* spinel CoCr2O4, temperature: 300: Boltzmann equation in the hybrid HSE06 average phonon broadening relative to mode frequency at 300 K from the BTE with the HSE06 hybrid functional 0.45 %, ratio of coherences' conductivity κ_C to total lattice thermal conductivity at 300 K (Boltzmann equation, HSE06) 1.12 %